{"formula": "LiBiTi2O6", "sg": "P4mm", "xc": "DFT (LDA)", "remark": "doubtful: it relaxed to a cell whose proportions differ from the given one's by over 8%", "cell volume (10 atoms) [Å³]": 118.0}
{"formula": "SnSiO4", "sg": "Cmmm", "xc": "MACE-MPA-0+D3(BJ) (machine-learned potential)", "cell volume [Å³]": 120.6, "number of formula units Z": 2}
{"formula": "ordered In0.75Ga0.25Te", "sg": "I-42m", "xc": "DFT-PBE", "cell volume [Å³]": 527.9, "number of atoms in the cell": 16, "volume per atom [Å³]": 32.99}
{"formula": "LaIr4B4", "sg": "P42/n", "xc": "DFT-PBEsol", "cell volume [Å³]": 232.0, "number of formula units Z": 2}